mcconnellite (CrCuO2) by r2SCAN => average potential for lithium uptake down to 0.05 V 1.09 V, Li storage capacity down to 0.05 V 817 mAh/g, volumetric change when discharged against lithium to a 0.05 V cut-off 86 %